According to vdW-DF-cx, Mo2Re2FeCoGa2 (space group P-4m2) (remark: another spin order may be lower) has a net magnetic moment of 0.58 μB per formula unit.

According to DFT-r2SCAN, EuGe39Se32S8 (space group P1, #1) (remark: the magnetic order is undecided) has a total magnetic moment of 7.00 μB/formula unit.

At the optB88-vdW level, Pd5IrAs (space group P4/mmm, #123) (remark: another spin order may be lower) shows a total magnetization per formula unit of 1.31 μB.

According to r²SCAN-L, V5Hf4 (space group I4/mmm, #139) (remark: another spin order may be lower) has a magnetic moment per formula unit of 6.99 μB.